According to HSE06, ordered Mg0.5Zn0.5S (#33) has a theoretical min. direct gap of 4.03 eV.

According to HSE06, silicon carbide (SiC) (#58) has a theoretical min. direct gap of 3.75 eV. In the lab, SiC (3C, F-43m) shows a smallest direct gap of 6.0 eV (298 K).